crystal	space group	functional	result
Pd2CuSn	Pmma	r²SCAN	unit-cell volume 246.2 Å³; number of formula units Z 4
Cs₂GeI₂Br₄	C2/m, no. 12	HSEsol	unit cell volume (36 atoms) 1354 Å³; volume per atom 37.60 Å³
Mn₆AlSi	P4/mmm, no. 123	r²SCAN	unit cell volume 104.6 Å³; number of atoms in the cell 8
GaAl₂PSb₂	Imm2, no. 44	GGA-PBEsol	unit cell volume (Z = 2) 309.5 Å³